{"formula": "TiCu4Zn5", "sg": "P4/mmm, No. 123", "xc": "DFT (r2SCAN)", "DOS at EF [per eV per atom]": 0.31}
{"formula": "La6SiP2Te3", "sg": "C2/m", "xc": "r2SCAN+rVV10", "DOS at EF [per eV per atom]": 0.39}
{"formula": "Ti4Pd3Pt", "sg": "Pmmm, No. 47", "xc": "DFT (r2SCAN)", "DOS at EF [per eV per atom]": 1.15}
{"formula": "YSc4Se6", "sg": "Cmcm", "xc": "DFT (r2SCAN)", "DOS at EF [per eV per atom]": 0.39}
{"formula": "Ta2Zn3Ge", "sg": "P6_3/mmc, No. 194", "xc": "DFT (r2SCAN)", "DOS at EF [per eV per atom]": 0.25}
{"formula": "LaNiSn2", "sg": "Cmcm, No. 63", "xc": "DFT (r2SCAN)", "DOS at EF [per eV per atom]": 0.47}
{"formula": "BaMg2AuGa", "sg": "I4mm, No. 107", "xc": "DFT (r2SCAN)", "DOS at EF [per eV per atom]": 0.73}
{"formula": "Na3Cr2PaTe6", "sg": "C2/m, No. 12", "xc": "r2SCAN+rVV10", "DOS at EF [per eV per atom]": 0.30}
{"formula": "Pd2Cu2P", "sg": "Ccc2, No. 37", "xc": "DFT (r2SCAN)", "DOS at EF [per eV per atom]": 0.35}
{"formula": "TiPdIn2", "sg": "P4/mmm", "xc": "DFT (r2SCAN)", "DOS at EF [per eV per atom]": 0.41}
{"formula": "SrAu4Al8Si", "sg": "I4/mmm, No. 139", "xc": "DFT (r2SCAN)", "DOS at EF [per eV per atom]": 0.22}
{"formula": "La6Sn2Te3Se", "sg": "C2/m, No. 12", "xc": "r2SCAN+rVV10", "DOS at EF [per eV per atom]": 0.37}
{"formula": "ScRhB4", "sg": "Cmmm, No. 65", "xc": "DFT (r2SCAN)", "DOS at EF [per eV per atom]": 0.19}
{"formula": "Cu3AuGe", "sg": "Cmcm", "xc": "DFT (r2SCAN)", "DOS at EF [per eV per atom]": 0.27}
{"formula": "CrCo6Ga5", "sg": "Cmmm, No. 65", "xc": "DFT (r2SCAN)", "DOS at EF [per eV per atom]": 0.41}
{"formula": "Ca2Ga2Si", "sg": "C2/m, No. 12", "xc": "DFT (r2SCAN)", "DOS at EF [per eV per atom]": 0.23}
{"formula": "Nb11Ru", "sg": "Immm", "xc": "DFT (r2SCAN)", "DOS at EF [per eV per atom]": 1.05}
{"formula": "Ca4PdCu3", "sg": "Pmm2, No. 25", "xc": "DFT (r2SCAN)", "DOS at EF [per eV per atom]": 0.40}
{"formula": "MgPd3As", "sg": "C2/m, No. 12", "xc": "DFT (r2SCAN)", "DOS at EF [per eV per atom]": 0.38}
{"formula": "Ca8Bi5As", "sg": "I-4", "xc": "r2SCAN+rVV10", "DOS at EF [per eV per atom]": 0.62}
{"formula": "Ta6Mn7", "sg": "R-3m, No. 166", "xc": "DFT (r2SCAN)", "DOS at EF [per eV per atom]": 0.83}
{"formula": "LaNi2Zn3", "sg": "P6/mmm, No. 191", "xc": "DFT (r2SCAN)", "DOS at EF [per eV per atom]": 0.67}
{"formula": "V12ZnGa3", "sg": "Pmmm, No. 47", "xc": "DFT (r2SCAN)", "DOS at EF [per eV per atom]": 1.02}
{"formula": "HfGa", "sg": "Cmcm, No. 63", "xc": "DFT (r2SCAN)", "DOS at EF [per eV per atom]": 0.45}